Task: estimate the HSE06 hybrid DFT result for the neutral point defect V_{Se} (4-fold site) in a sheet of AgBSe₂ (supercell size: 32 atoms) (remark: doubtful).
Answer: electron affinity χ 4.07 eV

Task: estimate the PBEsol+DMFT result for χ-Co₃W ((0001)-plane biaxial strain: +1.2%).
Answer: maximum dynamically screened moment of a d shell in the paramagnetic state 0.218 Bohr magnetons, maximum equal-time d-shell moment 1.460 Bohr magnetons and m*/m_band 1.495

Q: What does MACE-MPA-0+D3(BJ) (machine-learned potential) give for LiNaO₄Se (F-43m)?
A: The average volume per atom is 18.5 Å³/atom.

Q: What does r2SCAN+rVV10 give for In₂LaSb₂ (Cmcm)?
A: The average La Bader charge is 1.49 e, the average In Bader charge is 0.10 e and the average Sb Bader charge is -0.85 e.

Q: What does HSE06 hybrid DFT give for Ba2MgFe2B2P4O18 (P1)?
A: The theoretical E_g (direct) is 3.86 eV.

Task: estimate the r2SCAN with HSE06 band edges result for Zr on Sc's site in zircon-type ScVO4 (I41/amd) (remark: further charges may be stable).
Answer: zero-phonon transition energy for hole capture by the q = 0 defect 3.58 eV, E_rel (h⁺ capture at q = 0) 0.91 eV, average phonon energy for hole capture in charge state 0 82 meV, S (Huang–Rhys, lower bound) for h⁺ capture at q = 0 11.1, classical energy barrier for hole capture by multiphonon emission at charge 0 1.96 eV and emission peak energy for radiative hole capture in charge state 0 2.67 eV

Task: estimate the r2SCAN+rVV10 result for AuTe2I (Pmma).
Answer: single-crystal elastic constant C44 25.3 GPa, single-crystal elastic constant C55 18.5 GPa and single-crystal elastic constant C66 6.1 GPa

Q: What does r2SCAN+rVV10 give for CsMgPuSe₃ (Cmcm)?
A: The CBM effective mass is 15.00 mₑ.

Task: estimate the r2SCAN+rVV10 result for melt-quenched amorphous Hf₀.₇₆Al₀.₁₄Si₀.₀₅Zr₀.₀₅O₁.₁₁N₀.₅₄₇ (remark: a learned potential made the glass; this method failed its lab check; its conductivities tend to be low).
Answer: thermal conductivity (Allen-Feldman, 600 K) 0.958 W/mK

Task: estimate the r2SCAN+rVV10 with HSE06 band edges result for Sr(0001) on top of BP(111)B (remark: this method failed a lab check: a barrier's change between two metals on one substrate).
Answer: Schottky barrier Φ_n 0.220 eV and Schottky barrier Φ_p 1.73 eV

Task: estimate the r2SCAN meta-GGA result for C₃Pt₂Ti₅ (R-3m).
Answer: rigidity modulus 87.0 GPa, Young's modulus E 230 GPa, Poisson's ratio ν 0.32, volumetric mass density 8.83 g cm⁻³, modulus of hydrostatic compression 216 GPa and elastic anisotropy (universal index) 0.17

Task: estimate the r2SCAN+rVV10 result for MnPS₃ (P-31m).
Answer: compression modulus 31 GPa

Q: What does r2SCAN meta-GGA give for Os3Sn7 (Im-3m)?
A: The reflectivity for light of wavelength 450 nm is 48 %, the reflectivity for light of wavelength 550 nm is 37 %, the reflectivity for light of wavelength 633 nm is 34 % and the reflectivity for light of wavelength 650 nm is 35 %.

Q: What does DFT (PBEsol) give for CrRu3 (P63/mmc)?
A: The elastic stiffness coefficient c33 is 621.0 GPa, the elastic stiffness coefficient c44 is 178.7 GPa, the ν_VRH is 0.266, the polycrystalline longitudinal sound velocity is 7.042 km/s, the polycrystalline shear wave velocity is 3.974 km/s and the elastic Debye temperature θ_D is 561.7 K.

Q: What does r2SCAN+rVV10 give for Ba₂S₂Se₂Si (P2₁/m)?
A: The hull distance is 0.0 meV atom⁻¹, the atomisation energy per atom is 4.81 eV/atom and the volumetric mass density is 4.39 g cm⁻³.

Q: What does r2SCAN meta-GGA give for AlO₄Ta (I4₁md)?
A: The theoretical SOC-corrected minimum direct gap is 3.19 eV.

Task: estimate the DFT (PBEsol) result for Ag2MnSiS3Se (Cm).
Answer: average volume per atom 21.2 Å³/atom

Q: What does r2SCAN meta-GGA give for Mn₁₂Tm (I-4m2) (remark: metallic, and in good metals electrons carry most of the heat)?
A: The bulk/shear modulus ratio is 1.09, the longitudinal sound velocity v_L is 4.73 km/s, the transverse wave speed c_T is 3.04 km/s, the Debye-averaged speed of sound is 3.34 km/s, the θ_Debye is 397 K and the minimum lattice thermal conductivity is 0.96 W/mK.

Task: estimate the DFT (PBEsol) result for CaO₄Ti₂ (Cmcm) (+3% [100]/[001] shear strain).
Answer: DOS within ~0.4 eV of E_F 0.420 states/eV per atom, energy difference ΔE with respect to the unstrained lattice 2.886 meV atom⁻¹ and shear stress 2.922 GPa

Q: What does r2SCAN shifted to the HSE06 gap + SOC give for Ba₅Bi₂OSe (P4/mmm)?
A: The theoretical absorption onset relative to the band gap is 0.12 eV, the E_onset (direct absorption, α = 10/μm) is 1.63 eV, the absorption coefficient at 589 nm from direct transitions is 21 per μm and the maximum theoretical PV efficiency for a 0.5-micrometer-thick absorber (direct absorption only) is 13.1 %.

Task: estimate the r2SCAN meta-GGA result for Ir₄NiY₅ (P4/mmm).
Answer: Re ε_r at 633 nm wavelength -7.2 and imaginary part of the dielectric function at 633 nm 10

Task: estimate the r2SCAN meta-GGA result for B₆Gd₂Re₃(110) surface (C2/c) (GdB termination above ReB).
Answer: Gd magnetic moment (topmost sites, within atomic spheres) 6.98 Bohr magnetons

Q: What does DFT (PBE) give for CdP₂Si chalcopyrite (remark: the highest polar mode's)?
A: The TO phonon frequency at Γ is 458 cm⁻¹.

Task: estimate the HSE06 hybrid DFT result for ISSb (Pnma).
Answer: theoretical E_g (direct) 2.47 eV
Measurements on it find a smallest direct gap of 1.88 eV (paraelectric, along c, 298 K, E parallel to c, absorption edge).